SOGGA run on Ir3Sc2Ca (P4/mmm, tetragonal) finished: cell volume (6 atoms) = 101.9 Å³, volume per atom = 16.99 Å³